Computed values

compound	symmetry	system	method	remark	result
BaBiBSe4	P21/m	-	r2SCAN+rVV10	-	mean Bader charge (Ba) 1.47 e; mean Bader charge (Bi) 1.21 e; mean Bader charge (B) 0.85 e; mean Bader charge (Se) -0.88 e
SrAgAs	P63/mmc	-	HSE06 + spin-orbit coupling	-	undoped Seebeck coefficient (a, 300 K) -267 μV/K; undoped Seebeck coefficient (a, 600 K) -157 μV/K; undoped Seebeck coefficient (a, 900 K) -85 μV/K; undoped Seebeck coefficient (c, 300 K) -365 μV/K; undoped Seebeck coefficient (c, 600 K) -186 μV/K; undoped Seebeck coefficient (c, 900 K) -117 μV/K
iron tin sulfide (Fe3Sn2S2)	No. 166	-	DFT (r2SCAN)	-	sizes of spin moments (with spin-orbit coupling, Fe) 2.54 μB; net spin moment (with spin-orbit coupling) 7.30 μB per formula unit
intermetallic Ba4Au3Al	No. 25	-	DFT (r2SCAN)	-	elastic constant (C44) 13.1 GPa; elastic constant (C55) 12.0 GPa; elastic constant (C66) 11.3 GPa
intermetallic Ti2Ru3Al	No. 123	-	DFT (r2SCAN)	-	states at the Fermi level per eV per atom of its element (Ti 3d) 0.41; states at the Fermi level per eV per atom of its element (Ru 4d) 0.29; states at the Fermi level per eV per atom of its element (Al 3p) 0.25
O5Sc2Se	No. 14	p-type carriers	r2SCAN + spin-orbit coupling	The holes are so heavy that they may hop rather than move in bands, which the calculation assumes	Seebeck coefficient at 300 K (doping 1e+18 per cm³) 694 μV/K; Seebeck coefficient at 300 K (doping 1e+19 per cm³) 496 μV/K; Seebeck coefficient at 300 K (doping 1e+20 per cm³) 300 μV/K; Seebeck coefficient at 300 K (doping 1e+21 per cm³) 127 μV/K
copper aluminum tin sulfide (CuAlSnS4)	No. 74	-	DFT (r2SCAN)	-	distance to the next valence band 0.00 eV
lanthanum orthoborate	No. 62	-	the RPA on formation and cohesion (on r2SCAN's orbitals)	-	formation energy by the RPA -3.33 eV per atom
Fe2Rh4GaAl	P4/mmm	-	DFT (r2SCAN)	-	formation energy -0.64 eV per atom
(101) intermetallic Rh2CuAl3 surface	No. 123	11.2 Å thick film	DFT (PBEsol)	-	surface energy 2.45 J/m²
yttrium bismuth sulfide (Y3BiS6)	No. 11	-	DFT (r2SCAN)	-	volume 24.0 Å³ per atom
BaCuScSeTe2	No. 63	magnesium replacing scandium (MgSc), defect formation energy minimized over growth conditions	r2SCAN+rVV10 with HSE06 band edges	-	formation energy with Fermi level in mid gap 0.28 eV
tetragonal MoO6Sr2Zn	-	zinc on the strontium site (ZnSr)	hybrid DFT (HSE06)	-	transition level above valence band (+3/+2) 0.95 eV; transition level below conduction band (+3/+2) 2.69 eV; transition level above valence band (+2/0) 1.25 eV; transition level below conduction band (+2/0) 2.40 eV
SbSeTh	No. 129	-	r2SCAN+rVV10	-	mean Bader charge (Th) 1.93 e; mean Bader charge (Sb) -0.63 e; mean Bader charge (Se) -1.29 e
GaIn3Se2Te2	No. 6	-	r2SCAN+D3(BJ)	-	hole mass (harmonic mean over directions) 0.217 m_e
C16H11N3	P-1	-	r2SCAN+rVV10	-	energy above hull 249 meV/atom; cohesive energy 5.37 eV/atom; density 1.37 g/cm³
intermetallic Pd2Cu5Hg2	No. 65	-	DFT (r2SCAN)	-	formation energy -0.05 eV per atom
BaAlSi	P63/mmc	-	DFT (r2SCAN)	-	resistivity times mean free path along worst axis 54.9 ×10⁻¹⁶ Ω m²
manganese hafnium molybdenum nitride (MnHf2MoN2)	No. 51	-	DFT (r2SCAN)	-	shear modulus 146 GPa; Young's modulus 358 GPa
C4NSc8	No. 166	-	DFT (r2SCAN)	-	sunlight absorbed by an opaque piece 60 %; daylight through a 10 nm film 35 %; width of hyperbolic range 0.00 eV; mean interband ε2 from 800 to 2500 nm 13
cubic LaCd(100)/orthorhombic Sb2Se3(100)	-	-	r2SCAN+rVV10	this method failed a lab check: work of separation	work of separation 3.06 J/m²
intermetallic Zn2Al7	No. 162	-	DFT (r2SCAN)	-	elastic constant (C11) 140 GPa; elastic constant (C12) 70.1 GPa; elastic constant (C13) 62.8 GPa; elastic constant (C33) 152 GPa; elastic constant (C44) 33.1 GPa; elastic constant (C15) 2.9 GPa
zirconium titanium selenide (Zr2TiSe6)	No. 12	-	r2SCAN + spin-orbit coupling	The undoped crystal's own electrons and holes change the coefficient by 10 μV/K or more up to 10¹⁹ per cm³ at 300 K, up to 10²⁰ at 600 K and up to 10²⁰ at 900 K, and the second set's often at heavier doping and lower temperature too. Those values hang on the gap, and on giving electrons and holes the same relaxation time. r2SCAN usually makes a gap too narrow. HSE06 gives these bands a gap of 0.47 eV	undoped Seebeck coefficient (third, 300 K) 110 μV/K; undoped Seebeck coefficient (third, 600 K) 183 μV/K; undoped Seebeck coefficient (third, 900 K) 182 μV/K
intermetallic Ba2PdZn5	No. 63	-	DFT (r2SCAN)	-	states at the Fermi level 0.41 per eV per atom
magnesium tin antimonide (Mg4SnSb)	No. 123	-	DFT (PBEsol)	-	phonon-limited resistivity at 300 K 24.4 μΩ cm
Sr3BiO6	R-3	(11-23) surface, ending in Bi over O	DFT (r2SCAN)	-	work function 4.67 eV
phosphorene on PdSe2	-	-	r2SCAN+rVV10 with HSE06 band edges	-	electron barrier from the lower sheet into the upper -0.165 eV
indium bismuth telluride (In2BiTe)	No. 63	(001) surface, 9.2 Å thick film	PET-OMat-S (machine-learned potential)	-	surface energy 0.18 J/m²
barium plutonium titanium oxide (Ba2PuTiO6)	No. 225	-	r2SCAN+U	-	energy above hull 12 meV/atom; density 7.44 g/cm³
BaZn3V2O8(OH)2	R-3m	V vacancy	r2SCAN with HSE06 band edges	By its imaginary polar vibration the perfect crystal would distort at 0 K, and these numbers are for the undistorted form	unpaired electrons (charge +2) 1; unpaired electrons (charge +1) 0.00; unpaired electrons (charge -1) 0.00; unpaired electrons (charge -2) 1; unpaired electrons (charge -3) 0.00
calcium silver germanide (Ca3Ag4Ge4)	No. 71	-	DFT (r2SCAN)	-	unscreened plasma energy of free electrons 3.76 eV; least unscreened plasma energy over polarisations 3.26 eV; lowest plasmon 12.67 eV; sunlight absorbed by an opaque piece 49 %; daylight through a 10 nm film 44 %; width of hyperbolic range 0.00 eV
AlAsIn2P2	No. 156	-	PET-MAD-S 1.6 (machine-learned potential)	-	bulk modulus 66 GPa